DFT results

Q: What does r2SCAN+rVV10 give for Sr2ZnO2Cl2 in I4/mmm?
A: The cell volume (Z = 2) is 248.1 Å³.

Q: What does rev-vdW-DF2 give for Ga2Te2S3 in C2/m?
A: The volume of the conventional unit cell is 359.0 Å³, the number of atoms in the cell is 14 and the volume per atom is 25.64 Å³.